Computed values

According to r2SCAN meta-GGA, orthorhombic Mo3B [Cmcm, #63] has an energy above hull of 79 meV/atom, a cohesive energy of 5.95 eV/atom, a states at Fermi level of 0.63 per eV per atom, an unenhanced Sommerfeld coefficient of 5.92 mJ/(mol K²) and a density of 9.43 g/cm³.

According to r²SCAN+rVV10, a-In2O3-MgO-WO3 (molar ratio 33.3:40:26.7) (remark: a learned potential made the glass) has a vibrational entropy at 300 K of 2.53 k_B per atom and a zero-point energy of 67.0 meV/atom.

At the r2SCAN meta-GGA level, Ti3Pd2Si3 [Cmcm] shows an energy above hull of 67 meV/atom, a cohesive energy of 5.32 eV/atom, a states at Fermi level of 0.62 per eV per atom, an unenhanced Sommerfeld coefficient of 11.68 mJ/(mol K²) and a density of 6.10 g/cm³.

According to r²SCAN+rVV10, monoclinic Cu2As2Se5 [C2/m, #12] has a vibrational entropy (50 K) of 66.6 J/(mol K), a vibrational entropy (100 K) of 155.7 J/(mol K), a vibrational entropy (200 K) of 283.5 J/(mol K), a vibrational entropy (298 K) of 367.2 J/(mol K), a vibrational entropy (600 K) of 520.2 J/(mol K) and a vibrational entropy (1000 K) of 634.5 J/(mol K).

According to r²SCAN+rVV10, monoclinic Sr2ZnSbP [P21/m, #11] has an isochoric heat capacity (50 K) of 52.5 J/(mol K), an isochoric heat capacity (100 K) of 90.0 J/(mol K), an isochoric heat capacity (200 K) of 112.5 J/(mol K), an isochoric heat capacity (298 K) of 119.0 J/(mol K), an isochoric heat capacity (600 K) of 123.0 J/(mol K) and an isochoric heat capacity (1000 K) of 124.0 J/(mol K).

At the PBEsol, harmonic level, Rh4Zn3Sn [P4/mmm] (element: Zn) shows a ratio of the lowest phonon gap's upper edge to its lower (1 if there is no gap) by PBEsol of 1, a zero-point energy by PBEsol of 30.9 meV per atom, a vibrational entropy at 298 K by PBEsol of 260.0 J/(mol K), a mean frequency of Zn's vibrations by PBEsol of 179 cm⁻¹, a mean force constant of Zn by PBEsol of 131 N/m and a root-mean-square displacement of Zn along one axis at 0 K by PBEsol of 0.04 Å.

At the PBEsol+DMFT level, cubic YScPtPd [F-43m, #216] shows an electronic heat capacity coefficient γ of 5.760 mJ/(mol K²).

At the PBEsol+DMFT level, monoclinic ZrNbSe4 [P2/m, #10] shows an electronic heat capacity coefficient γ of 6.960 mJ/(mol K²).

At the r2SCAN meta-GGA level, Mg3Ga8Al3 [Immm] shows an energy above hull of 68 meV/atom, a cohesive energy of 2.79 eV/atom, a states at Fermi level of 0.35 per eV per atom, an unenhanced Sommerfeld coefficient of 11.5 mJ/(mol K²) and a density of 4.67 g/cm³.

According to r2SCAN meta-GGA, Gd3Rh2Ag [P4/mmm] has an energy above hull of 0.0 meV/atom, a cohesive energy of 4.91 eV/atom, a states at Fermi level of 0.60 per eV per atom, an unenhanced Sommerfeld coefficient of 8.52 mJ/(mol K²) and a density of 9.98 g/cm³.

At the r2SCAN meta-GGA level, Ag15InSn4 [P4/mmm] shows an energy above hull of 40 meV/atom, a cohesive energy of 2.90 eV/atom, a states at Fermi level of 0.31 per eV per atom, an unenhanced Sommerfeld coefficient of 14.6 mJ/(mol K²), a density of 9.77 g/cm³ and a formation energy with spin-orbit coupling of 0.029 eV/atom.

According to r²SCAN, harmonic, at constant volume, tetragonal NpCuPO [P4/nmm, #129] has a harmonic heat capacity at 298 K by r2SCAN of 88.4 J/(mol K).

At the r2SCAN meta-GGA level, orthorhombic Sc2Ni3Cu4 [Fmmm, #69] shows an energy above hull of 0.0 meV/atom, a cohesive energy of 4.49 eV/atom, a states at Fermi level of 0.63 per eV per atom, an unenhanced Sommerfeld coefficient of 13.32 mJ/(mol K²) and a density of 7.33 g/cm³.

At the PBEsol+DMFT level, tetragonal Ti4CoAu3 [P4/mmm, #123] shows an electronic heat capacity coefficient γ of 41.264 mJ/(mol K²).

At the r²SCAN, harmonic, at constant volume level, NbO(AsO4) [Pnma] shows a harmonic heat capacity at 298 K by r2SCAN of 124.6 J/(mol K).

According to DFT (PBEsol), cubic Mg7In [Fm-3m, #225] has a lowest optical phonon at the zone centre (negative if imaginary) of 88.23 cm⁻¹, a mean linear thermal expansion coefficient at 300 K of 24.42 10⁻⁶/K, a mean Grüneisen parameter at 300 K of 1.631, a heat capacity at constant pressure at 300 K of 198.48 J/(mol K) and an entropy at 298.15 K of 276.32 J/(mol K).

At the r²SCAN+rVV10 level, La6SiAs2S3 [C2/m] shows an energy above hull of 16 meV/atom, a cohesive energy of 5.79 eV/atom, a states at Fermi level of 0.32 per eV per atom, an unenhanced Sommerfeld coefficient of 9.1 mJ/(mol K²) and a density of 5.55 g/cm³.

According to PBEsol+DMFT, Fe2NiB [I-4] has an electronic heat capacity coefficient γ of 66.60 mJ/(mol K²).

According to r2SCAN meta-GGA, Mg2Ir2Ga [P4/mbm] has an energy above hull of 0.0 meV/atom, a cohesive energy of 4.63 eV/atom, a states at Fermi level of 0.16 per eV per atom, an unenhanced Sommerfeld coefficient of 1.90 mJ/(mol K²), a density of 9.97 g/cm³ and a formation energy with spin-orbit coupling of -0.499 eV/atom.

According to r2SCAN meta-GGA, trigonal BiZnF6 [P-31c, #163] has an energy above hull of 61 meV/atom, a cohesive energy of 3.44 eV/atom, a states at Fermi level of 0.36 per eV per atom, an unenhanced Sommerfeld coefficient of 6.80 mJ/(mol K²), a density of 5.58 g/cm³ and a formation energy with spin-orbit coupling of -2.235 eV/atom.

At the r2SCAN meta-GGA level, trigonal ScNb3Sn2C2 [P3m1, #156] shows an energy above hull of 15 meV/atom, a cohesive energy of 6.22 eV/atom, a states at Fermi level of 0.40 per eV per atom, an unenhanced Sommerfeld coefficient of 7.60 mJ/(mol K²), a density of 7.47 g/cm³ and a formation energy with spin-orbit coupling of -0.583 eV/atom.

According to r2SCAN meta-GGA, monoclinic HfTi2Ni2Pd2As4 [Pm, #6] has an energy above hull of 31 meV/atom, a cohesive energy of 4.83 eV/atom, a states at Fermi level of 0.16 per eV per atom, an unenhanced Sommerfeld coefficient of 4.2 mJ/(mol K²), a density of 8.54 g/cm³ and a formation energy with spin-orbit coupling of -0.759 eV/atom.

According to r2SCAN meta-GGA, orthorhombic V2CoNi6 [Fmmm, #69] has an energy above hull of 104 meV/atom, a cohesive energy of 4.76 eV/atom, a states at Fermi level of 0.75 per eV per atom, an unenhanced Sommerfeld coefficient of 15.93 mJ/(mol K²) and a density of 8.65 g/cm³.

According to r2SCAN meta-GGA, C15 HfCo2 [Fd-3m] has an isochoric heat capacity (50 K) of 18.6 J/(mol K), an isochoric heat capacity (100 K) of 44.4 J/(mol K), an isochoric heat capacity (200 K) of 64.2 J/(mol K), an isochoric heat capacity (298 K) of 69.6 J/(mol K), an isochoric heat capacity (600 K) of 73.5 J/(mol K) and an isochoric heat capacity (1000 K) of 74.4 J/(mol K).